{"compound": "Ti3CuGa3", "space_group": "C2/m", "system": "neutral Ti vacancy (next to 3 Cu, 6 Ga and 4 Ti), 42-atom cell, from the pure elements", "method": "r2SCAN", "defect formation energy [eV]": 2.18}
{"compound": "B2 Be1 C2", "space_group": "Pmmn", "system": "neutral missing carbon atom (v_C) (site 2 of 3), 40-atom cell, chemical potentials of the pure elements", "method": "PET-MAD-S 1.6 (machine-learned potential)", "defect formation energy [eV]": 4.72}
{"compound": "In2Ga3P4As", "space_group": "Imm2", "system": "neutral P interstitial, 30-atom cell, from the pure elements", "method": "AM05", "remark": "doubtful: it includes the strain energy of another functional's geometry", "defect formation energy [eV]": 2.56}
{"compound": "Au1 La2 Pt3 Si4", "space_group": "P-4m2", "system": "neutral lanthanum self-interstitial (La_i), 30-atom cell, chemical potentials of the pure elements", "method": "HSE06", "remark": "doubtful: it includes the strain energy of another functional's geometry", "defect formation energy [eV]": 4.61}
{"compound": "B2 C1 Rh2 Y1", "space_group": "I4/mmm", "system": "neutral missing boron atom (v_B), B-rich conditions", "method": "r2SCAN", "defect formation energy [eV]": 1.32}
{"compound": "Ni2 Si6 Ti1", "space_group": "P-3m1", "system": "neutral missing nickel atom (v_Ni), 36-atom cell, chemical potentials of the pure elements", "method": "PBEsol", "defect formation energy [eV]": 2.33}
{"compound": "B1 Ga2 N3", "space_group": "Imm2", "system": "neutral antisite gallium on the boron sublattice (Ga_B), 30-atom cell, chemical potentials of the pure elements", "method": "PET-OMat-S (machine-learned potential)", "defect formation energy [eV]": 0.98}
{"compound": "Ag2 Au1", "space_group": "I41/amd", "system": "neutral antisite silver on the gold sublattice (Ag_Au), 24-atom simulation cell, Ag-rich chemical potentials", "method": "r2SCAN", "defect formation energy [eV]": -0.04}
{"compound": "Al5 As3 Ga1 Sb3", "space_group": "Pm", "system": "neutral missing antimony atom (v_Sb) (site 3 of 3), 24-atom cell, chemical potentials of the pure elements", "method": "WC", "remark": "doubtful: it includes the strain energy of another functional's geometry", "defect formation energy [eV]": 3.19}
{"compound": "Ga1 Mn3 Se8 V1", "space_group": "R3m", "system": "neutral antisite gallium on the selenium sublattice (Ga_Se) (next to 3 Mn), 26-atom cell, chemical potentials of the pure elements", "method": "PET-OMat-S (machine-learned potential)", "defect formation energy [eV]": 1.53}
{"compound": "Cu2 O4 Y1", "space_group": "C2/c", "system": "neutral missing yttrium atom (v_Y), Y-rich conditions", "method": "r2SCAN", "defect formation energy [eV]": 12.03}
{"compound": "Ga1 La1 Pd1", "space_group": "P-6m2", "system": "neutral missing lanthanum atom (v_La), 36-atom cell, chemical potentials of the pure elements", "method": "PBEsol", "remark": "doubtful", "defect formation energy [eV]": 3.61}
{"compound": "Rh4 Sb3 Sr2 Y1", "space_group": "P-4m2", "system": "neutral missing antimony atom (v_Sb) (5-fold site), 30-atom cell, chemical potentials of the pure elements", "method": "PET-OMat-S (machine-learned potential)", "defect formation energy [eV]": 3.27}
{"compound": "Co6 Ir1 Ta1", "space_group": "P4/mmm", "system": "neutral antisite tantalum on the iridium sublattice (Ta_Ir), 32-atom cell, chemical potentials of the pure elements", "method": "PBEsol", "defect formation energy [eV]": -1.47}
{"compound": "ordered CuGaSe0.5Te1.5", "space_group": "C2", "system": "neutral antisite gallium on the copper sublattice (Ga_Cu), 32-atom cell, chemical potentials of the pure elements", "method": "SG4", "remark": "doubtful: it includes the strain energy of another functional's geometry", "defect formation energy [eV]": 1.16}
{"compound": "ordered Cd0.875Hg0.125S0.75Te0.25", "space_group": "P3m1", "system": "neutral cadmium self-interstitial (Cd_i), 48-atom cell, chemical potentials of the pure elements", "method": "TM", "remark": "doubtful: it includes the strain energy of another functional's geometry", "defect formation energy [eV]": 1.45}
{"compound": "ordered In0.2Ga0.8P0.4Sb0.6", "space_group": "R3m", "system": "neutral missing gallium atom (v_Ga) (site 1 of 4), 30-atom cell, chemical potentials of the pure elements", "method": "r2SCAN", "defect formation energy [eV]": 2.32}
{"compound": "Ga5AlPSb5", "space_group": "P1", "system": "neutral Al-on-Sb antisite (site 3 of 5), 24-atom cell, from the pure elements", "method": "r²SCAN+SOC", "defect formation energy [eV]": 1.82}
{"compound": "Mo7 Ta1", "space_group": "P4/mmm", "system": "neutral carbon interstitial defect (C_i), 32-atom simulation cell, Ta-rich chemical potentials", "method": "HSE06", "remark": "doubtful: it includes the strain energy of another functional's geometry", "defect formation energy [eV]": 1.00}
{"compound": "ordered Sr0.5Ca0.5O", "space_group": "R-3m", "system": "neutral missing calcium atom (v_Ca), Ca-rich conditions", "method": "r2SCAN", "remark": "ends as Sr on Ca's site beside a vacancy of Sr", "defect formation energy [eV]": 8.93}
{"compound": "O12 Pb3 Sr1 Ti4", "space_group": "Amm2", "system": "neutral missing lead atom (v_Pb) (site 1 of 3), 40-atom cell, chemical potentials of the pure elements", "method": "HSE06", "remark": "doubtful: it relaxed to a cell whose proportions differ from the given one's by over 8%", "defect formation energy [eV]": 4.14}
{"compound": "Mn1 N2 W1", "space_group": "P63/mmc", "system": "neutral missing tungsten atom (v_W), 32-atom cell, chemical potentials of the pure elements", "method": "HSE06", "remark": "doubtful: it includes the strain energy of another functional's geometry", "defect formation energy [eV]": 2.30}
{"compound": "hexalithium uranate", "space_group": "R-3m", "system": "neutral missing lithium atom (v_Li), Li-rich conditions", "method": "r2SCAN", "defect formation energy [eV]": 4.63}
{"compound": "Sc2C3N6", "space_group": "C2/m", "system": "neutral C vacancy (site 1 of 2), 33-atom cell, from the pure elements", "method": "HSE06", "remark": "doubtful: it includes the strain energy of another functional's geometry", "defect formation energy [eV]": 3.02}